Computed values

monoclinic BiSbGeO5 (#8), +0.8% uniaxial strain along [001] | r²SCAN0 | calculated band-gap energy 4.72 eV
MgSnO2 (Pmm2), sheet, 2 layers | HISS | calculated band-gap energy 2.49 eV
kesterite ZnCu2SiTe4 | hybrid DFT (HSE06) | calculated band-gap energy 1.42 eV [experiment: ZnCu2SiTe4 (tetragonal, I-42m): band gap 1.47 eV]
CaInI2Br (P21/m) | r²SCAN+rVV10 | calculated band-gap energy 3.11 eV